DFT results

According to PBEsol, Ir₃RuSi₈ [C2/m] has a cell volume V (24 atoms) of 363.8 Å³.
According to PET-OMAD-S (machine-learned potential), Ge3Si2C [P3m1] has a conventional cell volume (Z = 2) of 215.9 Å³.
According to BEEF-vdW, MoZr₅ [C2/m] has a conventional cell volume of 262.2 Å³ and a number of formula units Z of 2.
At the GFN1-xTB (tight binding) level, AlAs₄Ga₃ [P3m1] shows a volume of the conventional unit cell of 187.3 Å³ and a number of formula units Z of 1.
At the WC level, TlSbF4 [C2] shows a unit cell volume (12 atoms) of 226.5 Å³.
At the LDA+U level, mercury(II) oxide [P6₃mc] shows a unit cell volume (20 atoms) of 336.1 Å³.
According to r2SCAN, B₄Mo₂TaV [Amm2] has a unit cell volume of 163.7 Å³ and a number of atoms in the cell of 16.
According to MACE-MPA-0 (machine-learned potential), Hf2ZrMoN4 [Pmm2] has a volume of the unit cell of 92.61 Å³ and a number of atoms in the cell of 8.
At the PET-OMat-S+D3(BJ) (machine-learned potential) level, WZ aluminum arsenide shows a conventional cell volume (Z = 2) of 91.02 Å³.
According to PET-OMat-S (machine-learned potential), N₂Sn₂TiY₃ [P3m1] has a cell volume V of 153.1 Å³ and a number of formula units Z of 1.
According to HSE06, AlCNb₂ MAX phase has a cell volume of 114.9 Å³ and a number of atoms in the cell of 8.
At the optB86b-vdW level, HgIn2Se4 [I-4] shows a cell volume of 403.9 Å³, a number of formula units Z of 2 and a volume per atom of 28.85 Å³.
According to SevenNet-l3i5 (machine-learned potential), Ir₂NbRh [P4/mmm] has a unit cell volume (Z = 1) of 60.51 Å³.
According to r²SCAN+rVV10, SnS2 [P42/nmc] has a unit-cell volume of 154.8 Å³ and a number of formula units Z of 2.
At the r²SCAN+rVV10 level, CuRb₂Se₄Ta [C2] shows a cell volume V of 483.2 Å³ and a number of formula units Z of 2.
At the r²SCAN+rVV10 level, K₂MoRbS₄ [C2] shows a volume of the unit cell of 461.6 Å³, a number of atoms in the cell of 16 and a volume per atom of 28.85 Å³.
According to PBEsol, Ba₂O₆SrW [C2/m] has a cell volume of 310.5 Å³ and a number of atoms in the cell of 20.
According to r2SCAN, cubic quadruple perovskite BiMn₇O₁₂ has a volume of the conventional unit cell (40 atoms) of 412.4 Å³ and a volume per atom of 10.31 Å³.
At the r2SCAN level, As₂BaGe₂ [P4₂mc] shows a cell volume (20 atoms) of 537.6 Å³.
According to PBEsol, Co₃Cr₂Sn₂ [R3m] has a unit cell volume (hexagonal axes, Z = 3) of 293.1 Å³.
According to r2SCAN, NiSc [Pm3̄m] has a volume of the unit cell (Z = 1) of 31.24 Å³ and a volume per atom of 15.62 Å³.
At the r2SCAN level, AlGe₂Sc₂ [Immm] shows a unit cell volume (10 atoms) of 184.6 Å³.
At the r²SCANh level, manganese(II) telluride [Cmc2₁] shows a cell volume (Z = 4) of 256.5 Å³.
According to LDA, O₆RuSnSr₂ [C2/m] has a volume of the unit cell (Z = 2) of 249.1 Å³ and a volume per atom of 12.45 Å³.
At the PBE level, BaO₈S₂Sn [C2] shows a unit cell volume of 373.2 Å³ and a number of atoms in the cell of 24.
According to PBE, Cr₃NaO₆ [C2/c] has a cell volume V (Z = 4) of 476.4 Å³ and a volume per atom of 11.91 Å³.
At the AM05 level, TaRuPtCu [Pmmm] shows a unit-cell volume (Z = 1) of 56.43 Å³ and a volume per atom of 14.11 Å³.
At the r2SCAN level, Cu₃K₂O₆ [C2/m] shows a unit cell volume of 335.5 Å³, a number of formula units Z of 2 and a volume per atom of 15.25 Å³.
According to r2SCAN, Mg₃ScY₄ [P4/mmm] has a unit cell volume (Z = 1) of 225.2 Å³.
At the r2SCAN level, GeNiPtSi [P2₁/m] shows a unit cell volume (Z = 2) of 114.0 Å³ and a volume per atom of 14.26 Å³.
According to PBEsol, Fe₄Ni₇Pd [Cmmm] has a unit cell volume (24 atoms) of 265.1 Å³.
At the r2SCAN level, copper(I) azide [I4₁/a] shows a cell volume (32 atoms) of 403.5 Å³ and a volume per atom of 12.61 Å³.